W4Rh [I4/mmm, No. 139]
functional: PBEsol+DMFT
electronic heat capacity coefficient: 17.175 mJ/(mol K²)